crystal, theory, EFG Vzz (Y) [×10²¹ V/m²], EFG asymmetry (Y), EFG Vzz (In) [×10²¹ V/m²], EFG asymmetry (In), In NQCC (absolute value) [MHz], highest zero-field quadrupole resonance frequency of the In nuclei [MHz]
orthorhombic perovskite YInO3, r²SCAN, -11.0, 0.78, 5.46, 0.62, 102, 16.4